We ran DFT-r2SCAN on KBaTiNbO<sub>6</sub> (space group Pm) and found that its unit cell volume (Z = 2) is 260.8 Å³.
We ran DFT-PBEsol on Ag4TiTe4 (space group I-42m) and found that its unit cell volume is 503.8 Å³ and its number of atoms in the cell is 18.
We ran SevenNet-0+D3(BJ) (machine-learned potential) on cubic SrTiO<sub>3</sub> and found that its unit cell volume is 60.11 Å³, its number of atoms in the cell is 5 and its volume per atom is 12.02 Å³.
When Cd5S4Se (space group R3m) is calculated with DFT-PBEsol, the unit cell volume (hexagonal axes) is 763.8 Å³ and the number of atoms in the cell is 30.
When Cd<sub>2</sub>Zn<sub>3</sub>S<sub>2</sub>Se<sub>3</sub> (space group R3m) is calculated with DFT-PBEsol, the unit cell volume (hexagonal axes) is 697.1 Å³, the number of formula units Z is 3 and the volume per atom is 23.24 Å³.
When rutile MoO<sub>2</sub> is calculated with DFT-r2SCAN (remark: doubtful: the cells may be in different spin or electronic states, so their differences needn't come from the stated change), the unit cell volume is 68.48 Å³ and the number of formula units Z is 2.
When SrCa (space group Pmma) is calculated with DFT-r2SCAN, the unit cell volume (4 atoms) is 199.0 Å³.
We ran SevenNet-0 (machine-learned potential) on LaYO<sub>3</sub> (space group C2/m) and found that its unit cell volume (Z = 4) is 306.6 Å³.
When CsAu<sub>2</sub>Al<sub>2</sub> (space group I4/mmm) is calculated with DFT-PBE, the unit cell volume (Z = 2) is 303.1 Å³.
When MgZn3S3Se (space group Amm2) is calculated with DFT (LDA), the unit cell volume is 326.0 Å³, the number of formula units Z is 2 and the volume per atom is 20.38 Å³.
When K<sub>6</sub>Na<sub>6</sub>BiAs<sub>3</sub> (space group Cm) is calculated with DFT-r2SCAN, the unit cell volume (32 atoms) is 1027 Å³.
We ran DFT (LDA) on SrBe<sub>2</sub>N<sub>2</sub> (space group I4/mcm) and found that its unit cell volume is 227.3 Å³ and its number of atoms in the cell is 20.
We ran DFT-r2SCAN on HfNiAl (space group P-62m) and found that its unit cell volume is 138.2 Å³ and its number of atoms in the cell is 9.
We ran SOGGA on rhombohedral Sn4SSeTe2 (space group R3m, #160) and found that its unit cell volume (hexagonal axes) is 654.9 Å³ and its number of formula units Z is 3.
We ran DFT-PBEsol on Ga<sub>6</sub>NAs<sub>5</sub> (space group P3m1) and found that its unit cell volume (Z = 1) is 249.4 Å³.
When Fe2Co3 (space group R-3m) is calculated with EAM (force field), the unit cell volume (hexagonal axes, Z = 3) is 169.6 Å³.
When MgY<sub>6</sub>Ag (space group P-6m2) is calculated with DFT-PBE, the unit cell volume (Z = 1) is 231.4 Å³.
We ran DFT-HSE06 on Al3Ga2P3Se3 (space group Pmm2) and found that its unit cell volume is 247.9 Å³, its number of atoms in the cell is 11 and its volume per atom is 22.54 Å³.
We ran DFT-PBE on Sn3SiSSe7 (space group P1) and found that its unit cell volume (12 atoms) is 388.4 Å³.
We ran GFN1-xTB (tight binding) on Ga<sub>4</sub>AlSbAs<sub>4</sub> (space group I-4m2) and found that its unit cell volume (20 atoms) is 490.5 Å³.
When Pb<sub>3</sub>SnSe<sub>4</sub> (space group P4/mmm) is calculated with MACE-MPA-0 (machine-learned potential), the unit cell volume is 236.7 Å³, the number of atoms in the cell is 8 and the volume per atom is 29.59 Å³.
We ran DFT-PBE on MnFePd6 (space group Fm-3m) and found that its unit cell volume (32 atoms) is 476.2 Å³.
When SrHfCo2Ga10 (space group Pmmm) is calculated with DFT-PBE, the unit cell volume is 246.2 Å³, the number of atoms in the cell is 14 and the volume per atom is 17.58 Å³.
When Rb<sub>2</sub>PbGe<sub>2</sub>Te<sub>4</sub> (space group C2/m) is calculated with SevenNet-0 (machine-learned potential), the unit cell volume (18 atoms) is 667.8 Å³.
We ran DFT-r2SCAN on BaCaZn<sub>2</sub> (space group Pmmn) and found that its unit cell volume (8 atoms) is 259.6 Å³.
When Ni5Zn4Ga (space group P4/m) is calculated with DFT-r2SCAN, the unit cell volume (10 atoms) is 116.4 Å³.
When tetragonal perovskite LiLaTi<sub>2</sub>O<sub>6</sub> is calculated with DFT-PBEsol, the unit cell volume is 114.4 Å³, the number of formula units Z is 1 and the volume per atom is 11.44 Å³.
We ran DFT-PBE on CsGaOSe (space group Pmm2) and found that its unit cell volume (Z = 1) is 106.8 Å³ and its volume per atom is 26.71 Å³.
We ran PET-OMAD-S (machine-learned potential) on TiWC (space group P3m1) and found that its unit cell volume is 36.83 Å³, its number of formula units Z is 1 and its volume per atom is 12.28 Å³.
When Na<sub>3</sub>Fe<sub>2</sub>O<sub>2</sub>S<sub>2</sub> (space group C2/c) is calculated with DFT-r2SCAN, the unit cell volume (Z = 4) is 590.4 Å³.
When CsCoO<sub>2</sub> (space group P2<sub>1</sub>2<sub>1</sub>2<sub>1</sub>) is calculated with PBE+U, the unit cell volume (Z = 4) is 301.3 Å³ and the volume per atom is 18.83 Å³.
We ran rVV10 on ZrSe<sub>2</sub> (space group R-3m) and found that its unit cell volume (hexagonal axes, 9 atoms) is 240.8 Å³.